We ran r²SCAN+rVV10 on Sr2IrN (I-42d, no. 122) and found that its interband ε2 at 3 eV is 4.3 and its interband ε2 at 5 eV is 3.6.